r2SCAN meta-GGA predicts that Ag2 La3 Pd4 (space group #12) has a cell volume V (18 atoms) of 409.3 Å³ and a volume per atom of 22.74 Å³.

r2SCAN+rVV10 gives Ga5B3N7As (space group P3m1) a unit cell volume of 169.0 Å³ and a number of formula units Z of 1.

DFT (PBE) predicts that γ-sodium aluminate has a volume of the unit cell (16 atoms) of 206.7 Å³ and a volume per atom of 12.92 Å³.

r2SCAN meta-GGA predicts that Be3 Mn1 Ni6 Si2 (space group #129) has a unit cell volume (24 atoms) of 240.0 Å³.

r2SCAN meta-GGA gives Ba2 O5 V2 (space group #123) a unit cell volume (Z = 1) of 125.5 Å³.

r2SCAN+rVV10 gives CrVO(PO4) (space group C2/c) a unit cell volume of 346.9 Å³ and a number of atoms in the cell of 32.

rigid-ion Morse (force field) gives Mg1 O2 Zn1 (space group #99) a cell volume of 111.5 Å³ and a number of formula units Z of 3.

r2SCAN+rVV10 predicts that Cl1 Cs1 F2 (space group #166) has a cell volume V (hexagonal axes) of 252.2 Å³ and a number of atoms in the cell of 12.

r2SCAN meta-GGA predicts that K1 Mo1 O3 (space group #63) has a volume of the unit cell of 992.8 Å³, a number of atoms in the cell of 80 and a volume per atom of 12.41 Å³.

r2SCAN meta-GGA gives IrInF6 (space group R-3m) a unit-cell volume (hexagonal axes, Z = 3) of 435.8 Å³.

MS-B86bl gives As7 Lu2 Sb1 Sc6 (space group #44) a cell volume of 701.4 Å³ and a number of formula units Z of 2.

DFT (PBEsol) predicts that Ba1 Cu1 I1 O6 (space group #162) has a unit cell volume (18 atoms) of 275.8 Å³.

DFT (PBEsol) gives Ag2 Ga2 Se3 Te1 (space group #5) a unit-cell volume of 409.6 Å³ and a number of formula units Z of 2.

r2SCAN meta-GGA gives Ga1 Ge1 Na1 O4 (space group #82) a unit-cell volume of 199.7 Å³, a number of atoms in the cell of 14 and a volume per atom of 14.27 Å³.

TM gives full-Heusler Co2FeAl a cell volume V (16 atoms) of 179.2 Å³.

PET-OMat-S (machine-learned potential) predicts that N4 V3 Zr1 (space group #65) (remark: not the ground state) has a unit cell volume (16 atoms) of 154.5 Å³ and a volume per atom of 9.657 Å³.